Calculated properties

KLiNp2Cl8 (P-1) was studied in r²SCAN+U, where its occupied Cl 3p band center relative to the valence band maximum equals -3.10 eV.

Within r²SCAN+rVV10, Fm-3m Ag(111) on R-3c GaF3(0001), fit 2 (remark: this method failed a lab check: work of separation) is found to have a work of separation of 0.824 J m⁻².

Within PBEsol, NbGe (No. 71) (+1.5% uniaxial strain along [100]) is found to have a volume per atom of 17 A^3/atom.

Within r2SCAN, YScNiIr (No. 216) is found to have a real permittivity ε′ at 633 nm of -3.5 and an imaginary part of the relative permittivity at 633 nm of 9.9.

rhombohedral RbTmS$_{2}$ (0001)/cubic CeO$_{2}$ (111) was studied in r²SCAN+rVV10, where its work of separation equals 0.453 J m⁻², its shortest nearest-neighbour distance across the interface equals 3.25 Å and its interfacial dipole equals -3.01 eV.

half-Heusler FeZrTe was studied in r²SCAN+rVV10, where its bulk elastic modulus equals 152 GPa.

Within r2SCAN, ScCo$_{2}$Zn (No. 63) (remark: metallic, and in good metals electrons carry most of the heat) is found to have a bulk/shear modulus ratio of 2.71, a speed of sound (longitudinal) of 4.92 km/s, a S-wave velocity V$_{S}$ of 2.45 km/s, a Debye sound velocity v$_{D}$ of 2.75 km/s, a Debye temperature (Θ$_{D}$) of 341 K and a minimum lattice thermal conductivity of 0.95 W m-1 K-1.

Ca$_{2}$MgO$_{3}$(11-20) surface (No. 164) (4.9 Å film) was studied in r2SCAN, where its surface electron affinity χ equals 1.7 eV.

The (111) surface of Tl3NbSe4 (I-43m) (ending in 3 Se over Tl3Nb and 3 Se and, on the other side, ending in Se over Se) was studied in r²SCAN+rVV10, where its γ$_{avg}$ equals 0.38 J m⁻², its filled surface-state position with respect to the VB maximum equals 0.38 eV and its mean direction-averaged surface stress (tensile positive) equals 0.4 N/m.

Within r²SCAN with spin–orbit coupling, Sc$_{4}$CoNi$_{2}$Au (No. 166) is found to have a Co orbital moment for magnetization along the c axis of 0.045 μ_B, a Ni orbital moment for magnetization along the c axis of 0.031 μ_B, a local orbital moment on Co for spin quantisation along the a axis of 0.044 μ_B and a local orbital moment on Ni for spin quantisation along the a axis of 0.032 μ_B.

Within r2SCAN, amorphous Zn51In40Sn9 oxide (remark: a learned potential made the glass) is found to have a total dielectric constant (electronic + ionic) of 15.316.

ordered In$_{0.4}$Al$_{0.6}$As$_{0.2}$P$_{0.8}$ (No. 160) (-0.8% biaxial strain in the (0001) plane) was studied in MACE-MPA-0 (machine-learned potential), where its volume per atom equals 23 A^3/atom.

Within HSE06, α-HgI$_{2}$(114) surface (top layer a half layer of I, then a half layer of Hg, a half layer of I and I, from the bulk band edges) is found to have a surface electron affinity χ of 4.7 eV.

Within r²SCAN+rVV10, SnSbTe glass (atomic ratio Sn:Sb:Te = 10:14:76) (remark: a learned potential made the glass) is found to have a mass per unit volume of 5.91 g cm⁻³.

Sm$_{2}$B$_{4}$O$_{9}$ (No. 2) was studied in Boltzmann equation in the hybrid HSE06, where its wave-like tunneling fraction of κ$_{L}$ at 300 K from the Boltzmann transport equation with HSE06 equals 7.74 %, its lattice thermal conductivity anisotropy ratio κ$_{max}$/κ$_{min}$ at 300 K (BTE, HSE06) equals 1.53, its lowest principal lattice thermal conductivity (LTC) at 300 K from an HSE06 phonon BTE calculation equals 3.51 W m-1 K-1, its average fractional linewidth Γ/ω at T = 300 K from the HSE06 phonon BTE equals 1.46 % and its κ$_{l}$,avg (HSE06, T = 300 K) equals 4.56 W m-1 K-1.

Within PBEsol, InAl5As3Sb3 (P3m1) is found to have a C13 of 32.27 GPa, a C33 of 114.3 GPa, a C44 of 27.51 GPa, a VRH Poisson's ratio of 0.275, an empirically estimated Vickers hardness of 4.704 GPa and a polycrystalline longitudinal elastic wave velocity v$_{l}$ of 4.810 km/s.

Within r2SCAN, a sheet of WMo2S6 is found to have a computed energy band gap of 1.6 eV.

Within r²SCAN shifted to the HSE06 gap, VO$_{2}$F (No. 144) is found to have a long-wavelength refractive index of 2.22, a high-frequency relative permittivity of 4.93, an index of refraction at 589 nm of 2.34, a long-wavelength Δn of 0.189, a Δn(589 nm) of 0.228 and a V$_{d}$ of 13.

Within r2SCAN, BaAgIn3 (I4mm) is found to have a reflectivity (450 nm) of 57 %, a reflectivity (550 nm) of 53 %, a reflectivity (633 nm) of 58 % and a reflectivity (650 nm) of 60 %.

Ti$_{4}$Ru$_{3}$Pt (No. 47) was studied in r2SCAN, where its D(E$_{F}$) equals 0.81 per eV per atom.

Within r²SCAN+rVV10, Ag$_{3}$HfS$_{4}$ (No. 215) is found to have a D(E$_{F}$) of 0.70 per eV per atom.

tetragonal PrSF (001)/cubic PtP$_{2}$ (100) was studied in r²SCAN+rVV10, where its work of separation equals 1.61 J m⁻², its shortest nearest-neighbour distance across the interface equals 2.58 Å and its interfacial dipole equals -0.95 eV.

ZnCoFe4O8 (F-43m) was studied in r²SCAN+U and HSE06 (remark: signs depend on the cell's orientation), where its e14 coefficient equals -0.02 C m⁻².

MoCo3 (P63/mmc) (on the lattice of MoRh3) was studied in HSE06 (remark: doubtful; without LO-TO splitting), where its highest optical phonon frequency at Γ equals 274 1/cm.